First-principles data

At the r²SCAN level, PuCo2Si2 (I4/mmm) shows an average Bader volume of Pu of 18.9 Å³, an average Bader volume of Co of 13.1 Å³ and an average Bader volume of Si of 14.1 Å³.
At the r²SCAN level, VMg₃N₃ (Cmcm) shows an average Bader volume of Mg of 5.3 Å³, an average Bader volume of V of 15.4 Å³ and an average Bader volume of N of 17.3 Å³.
At the r²SCAN level, U3Si2 (P4/mbm) shows an average Bader volume of U of 23.2 Å³ and an average Bader volume of Si of 19.9 Å³.
According to r²SCAN, Ca4RhAu (P4/mmm) has an average Bader volume of Ca of 17.2 Å³, an average Bader volume of Rh of 51.3 Å³ and an average Bader volume of Au of 52.5 Å³.
At the r²SCAN level, Y₈CSe₃S₃ (R3̄m) shows an average Bader volume of Y of 18.3 Å³, an average Bader volume of C of 21.8 Å³, an average Bader volume of Se of 32.1 Å³ and an average Bader volume of S of 28.1 Å³.
At the r²SCAN level, Ru₅VZr₄ (P4/mmm) shows an average Bader volume of Zr of 12.8 Å³, an average Bader volume of V of 10.5 Å³ and an average Bader volume of Ru of 20.8 Å³.
According to r2SCAN+rVV10, TlPaBr6 (R-3) has an average Bader volume of Tl of 32.9 Å³, an average Bader volume of Pa of 18.9 Å³ and an average Bader volume of Br of 39.4 Å³.
According to r²SCAN, LiCd₄Ge₅O₁₅H (P1̄) has an average Bader volume of Li of 3.4 Å³, an average Bader volume of Cd of 14.7 Å³, an average Bader volume of Ge of 8.0 Å³, an average Bader volume of O of 15.2 Å³ and an average Bader volume of H of 1.2 Å³.
At the r²SCAN level, LiPbPO4 (Pna21) shows an average Bader volume of Li of 3.0 Å³, an average Bader volume of Pb of 22.7 Å³, an average Bader volume of P of 2.8 Å³ and an average Bader volume of O of 15.9 Å³.
According to r2SCAN+rVV10, PtLiCl₄ (C2/c) has an average Bader volume of Li of 3.5 Å³, an average Bader volume of Pt of 16.1 Å³ and an average Bader volume of Cl of 26.9 Å³.
According to r2SCAN+rVV10, Bi8Te3 (R-3m) has an average Bader volume of Bi of 33.7 Å³ and an average Bader volume of Te of 38.6 Å³.
According to r²SCAN, Zn₅Rh₃ (I4/mmm) has an average Bader volume of Rh of 16.7 Å³ and an average Bader volume of Zn of 11.4 Å³.
At the r²SCAN level, RhCo₇ (P6̄m2) shows an average Bader volume of Co of 10.7 Å³ and an average Bader volume of Rh of 14.5 Å³.
According to r²SCAN, Ga₆Ru₅Sc (Immm) has an average Bader volume of Sc of 10.1 Å³, an average Bader volume of Ru of 17.4 Å³ and an average Bader volume of Ga of 12.1 Å³.
At the r²SCAN level, EuPdIn4 (Cmcm) shows an average Bader volume of Eu of 21.6 Å³, an average Bader volume of Pd of 22.2 Å³ and an average Bader volume of In of 24.9 Å³.
According to r²SCAN, BiZr₂S (R3m) has an average Bader volume of Zr of 15.7 Å³, an average Bader volume of Bi of 33.1 Å³ and an average Bader volume of S of 22.1 Å³.
At the r²SCAN level, Sn₂MnZr₃Hf₃ (P6̄2m) shows an average Bader volume of Hf of 19.3 Å³, an average Bader volume of Zr of 17.6 Å³, an average Bader volume of Mn of 22.0 Å³ and an average Bader volume of Sn of 29.9 Å³.
According to r²SCAN, Al₃W₄Sc₂C₃ (C2/c) has an average Bader volume of Sc of 10.8 Å³, an average Bader volume of W of 18.7 Å³, an average Bader volume of Al of 13.7 Å³ and an average Bader volume of C of 10.7 Å³.
At the r²SCAN level, SnRh₂Ca (P4/mmm) shows an average Bader volume of Ca of 11.1 Å³, an average Bader volume of Rh of 20.1 Å³ and an average Bader volume of Sn of 18.6 Å³.
At the r2SCAN+rVV10 level, ordered K₀.₅Na₀.₅Br (R3̄m) shows an average Bader volume of K of 21.2 Å³, an average Bader volume of Na of 9.9 Å³ and an average Bader volume of Br of 44.6 Å³.
At the r2SCAN+U+rVV10 level, V₄RbCl₁₁ (Pmma) shows an average Bader volume of Rb of 28.8 Å³, an average Bader volume of V of 10.0 Å³ and an average Bader volume of Cl of 27.8 Å³.
According to r²SCAN, BiPt₄Pd₄ (I4/mmm) has an average Bader volume of Pd of 14.9 Å³, an average Bader volume of Pt of 16.8 Å³ and an average Bader volume of Bi of 17.0 Å³.
At the r²SCAN level, Nb2FeCo9 (P4/mmm) shows an average Bader volume of Nb of 12.2 Å³, an average Bader volume of Fe of 10.5 Å³ and an average Bader volume of Co of 11.7 Å³.
At the r²SCAN level, Sn₃CoLa₃ (C2/m) shows an average Bader volume of La of 26.1 Å³, an average Bader volume of Co of 19.2 Å³ and an average Bader volume of Sn of 34.8 Å³.
At the r2SCAN+rVV10 level, SnBiTe₂ (Cmcm) shows an average Bader volume of Bi of 28.8 Å³, an average Bader volume of Sn of 26.2 Å³ and an average Bader volume of Te of 36.2 Å³.
At the r2SCAN+rVV10 level, C4H8ClCuOS (P21/c) shows an average Bader volume of Cu of 14.2 Å³, an average Bader volume of H of 5.9 Å³, an average Bader volume of C of 8.1 Å³, an average Bader volume of O of 13.7 Å³, an average Bader volume of S of 18.4 Å³ and an average Bader volume of Cl of 28.8 Å³.
At the r2SCAN+U+rVV10 level, ordered Cs₀.₅K₀.₅CoBr₃ (C2/c) shows an average Bader volume of Cs of 39.6 Å³, an average Bader volume of K of 21.2 Å³, an average Bader volume of Co of 14.3 Å³ and an average Bader volume of Br of 42.3 Å³.
At the r²SCAN level, Sn₂Ga₃Fe₅ (Cmcm) shows an average Bader volume of Fe of 13.0 Å³, an average Bader volume of Ga of 16.1 Å³ and an average Bader volume of Sn of 20.1 Å³.
According to r²SCAN, In₁₁Pd₆Y₅ (Cmmm) has an average Bader volume of Y of 17.1 Å³, an average Bader volume of Pd of 23.2 Å³ and an average Bader volume of In of 23.6 Å³.
At the r²SCAN level, CaCu7O12 (Im-3) shows an average Bader volume of Ca of 10.7 Å³, an average Bader volume of Cu of 7.7 Å³ and an average Bader volume of O of 10.2 Å³.
At the r2SCAN+rVV10 level, SnFrSe₃ (P1̄) shows an average Bader volume of Fr of 43.6 Å³, an average Bader volume of Sn of 19.1 Å³ and an average Bader volume of Se of 36.7 Å³.
At the r²SCAN level, Ga₂In₂AgMg₅ (P4/mbm) shows an average Bader volume of Mg of 7.9 Å³, an average Bader volume of Ag of 38.9 Å³, an average Bader volume of In of 33.0 Å³ and an average Bader volume of Ga of 34.6 Å³.